DFT results

Within r²SCAN, TlCr2PaO8 (No. 12) is found to have an electron effective mass along the a axis of 1.7 m₀, a b-axis electron effective mass of 2.8 m₀ and an electron effective mass along c of 47 m₀.

Within r²SCAN, ZnTi(BO3)2 (No. 14) is found to have a c_v at 298 K of 0.679 J/g·K.